formula & symmetry & system & theory & remark & magnetic moment [μB per atom] \\
\hline
MnRuP₄ & P2/m, No. 10 & - & LDA & - & 0.16 \\
SrIr₂P₂ & P3₂21, No. 154 & - & r2SCAN & - & 0.00 \\
Ca2MnNi3Ge4 & P-4m2 & - & r2SCAN & - & 0.00 \\
Mn₂NiPt₉ & P4/mmm, No. 123 & - & r2SCAN & - & 0.92 \\
Ta₈Fe & I4/mmm, No. 139 & - & r2SCAN & - & 0.00 \\
CsY18Au38 & P4/mmm & - & r2SCAN & - & 0.00 \\
EuGdAuTe₃ & P2₁/m, No. 11 & - & r2SCAN+rVV10 & - & 2.33 \\
Sr₂Ag(BO₃)₂ & C2/m, No. 12 & - & r2SCAN & - & 0.00 \\
SrVF₅ & P2₁/c, No. 14 & - & r2SCAN+U & the magnetic order is undecided & 0.00 \\
La₃BiCu₂O₈ & P4mm, No. 99 & - & r2SCAN+U & - & 0.00 \\
Mn₃Pt₁₂Cu & P4/mmm, No. 123 & - & PBEsol+SOC & - & 0.79 \\
Au₃RuF₇ & Imm2, No. 44 & - & TASK & - & 0.23 \\
MnGaSn & I4mm, No. 107 & (001) biaxial strain, ε∥ = +1.5%, ε⊥ = 0 & LDA & - & 0.00 \\
MgPt₂ & Fd-3m, No. 227 & - & r2SCAN & - & 0.00 \\
Zr₂Mn₃Ir & P6₃/mmc, No. 194 & - & r2SCAN & - & 0.00 \\
Ni₄InSb & P-6m2, No. 187 & - & r2SCAN & - & 0.00 \\
LaRuSi & P4/nmm, No. 129 & - & r2SCAN & - & 0.00 \\
Ti₅Ge₃ & P6₃/mcm, No. 193 & - & PBE0 & - & 0.00 \\
CaFe₅As₃ & P2₁/m, No. 11 & - & r2SCAN & - & 0.40 \\
Y₁₁Co₄In₉ & Cmmm, No. 65 & - & r2SCAN & - & 0.15 \\
Ca₃Ni₄Si₄ & Immm, No. 71 & - & PBEsol & - & 0.00 \\
Sr₃PaTi₂O₉ & P-3m1, No. 164 & - & r2SCAN & - & 0.07 \\
SrHg₂F₈ & I422, No. 97 & - & r2SCAN & - & 0.00 \\
TlMnGaF₆ & P312, No. 149 & - & r2SCAN+U & - & 0.56 \\
Zr₂RuGa₃ & P6₃/mmc, No. 194 & - & r2SCAN+rVV10 & - & 0.12 \\
PuTe2 & P4/nmm & - & r2SCAN+rVV10 & - & 1.71 \\
Cr₂SnTe₅ & P3, No. 143 & - & r2SCAN+rVV10 & the magnetic order is undecided & 0.72 \\
Nb₃Co & P4/mmm, No. 123 & in the Nb₃Ru lattice & AM05+SOC & - & 0.25 \\
BaSb₃ & C2/m, No. 12 & - & r2SCAN & - & 0.00 \\
Ca₃LaMn₂Ir₂O₁₂ & P1, No. 1 & - & r2SCAN+U & - & 0.25 \\
CsNi₂Se₂ & I4/mmm, No. 139 & - & r2SCAN+rVV10 & the magnetic order is undecided & 0.48 \\
Pt2SnSb2Te & P21 & - & r2SCAN+rVV10 & - & 0.00 \\